DFT results

We ran r²SCAN on Hf3ZnN (C2/m, no. 12) and found that its ε2 at 0.5 eV excluding the intraband (Drude) term is 48, its ε2 at 0.75 eV excluding the intraband (Drude) term is 35, its ε2 at 1 eV excluding the intraband (Drude) term is 30, its ε2 at 1.25 eV excluding the intraband (Drude) term is 27, its ε2 at 1.5 eV excluding the intraband (Drude) term is 22 and its ε2 at 2 eV excluding the intraband (Drude) term is 21. We ran r2SCANh on Al6Si5 (R-3c) (on the lattice of Al6Ge5) and found that its calculated bandgap energy is 1.1 eV. When amorphous Ti0.58Ta0.42O2.21 is calculated with r2SCAN+rVV10 (remark: a learned potential made the glass; this method failed its lab check; its conductivities tend to be low), the vibrational thermal conductivity at 100 K in the Allen–Feldman model is 0.399 W/(m·K), the vibrational thermal conductivity at 150 K in the Allen–Feldman model is 0.575 W/(m·K), the vibrational thermal conductivity at 200 K in the Allen–Feldman model is 0.706 W/(m·K), the vibrational thermal conductivity at 250 K in the Allen–Feldman model is 0.803 W/(m·K), the vibrational thermal conductivity at 400 K in the Allen–Feldman model is 0.965 W/(m·K) and the vibrational thermal conductivity at 500 K in the Allen–Feldman model is 1.02 W/(m·K). We ran GGA-PBEsol on In5GaP6 (C222, no. 21) and found that its lowest optical-branch frequency at the BZ center (negative for an imaginary mode) is 62.82 1/cm. When HfCoZn3 (P21/m, no. 11) is calculated with r²SCAN, the plasma frequency is 3.40 eV, the rms electron group velocity at EF is 4.29 ×10⁵ m/s, the electrical resistivity times electron MFP is 20.1 ×10⁻¹⁶ Ω m², the lowest plasma frequency ωp is 2.94 eV, the maximum plasma energy ħω_p is 3.69 eV and the resistivity–mean free path product along the best axis is 16.7 ×10⁻¹⁶ Ω m². When Sr2YFe2GaO7 (Cc) is calculated with r2SCAN+U, the energy offset ΔE to the next same-spin valence band is 0.00 eV. When PdBr2 (C2/c, no. 15) is calculated with r2SCAN + spin-orbit coupling (remark: The undoped crystal's own electrons and holes change the coefficient by 10 μV/K or more up to 10¹⁸ per cm³ at 600 K and up to 10¹⁹ at 900 K, and the second set's often at heavier doping and lower temperature too. Those values, of which some even have their sign reversed, hang on the gap, and on giving electrons and holes the same relaxation time. r2SCAN usually makes a gap too narrow. HSE06 gives these bands a gap of 1.84 eV), the intrinsic S(600 K) along the σ_max axis is -589 μV/K, the intrinsic S(900 K) along the σ_max axis is -438 μV/K, the undoped Seebeck coefficient along the second-best conducting direction at 600 K is -535 μV/K, the undoped Seebeck coefficient along the second-best conducting direction at 900 K is -432 μV/K, the thermoelectric power of the undoped crystal along its least conducting principal axis at 600 K is 358 μV/K and the thermoelectric power of the undoped crystal along its least conducting principal axis at 900 K is 189 μV/K. We ran r²SCAN on Ba2Pd3Sn4Bi (P-4m2, no. 115) and found that its calculated density is 8.03 g/cm^3.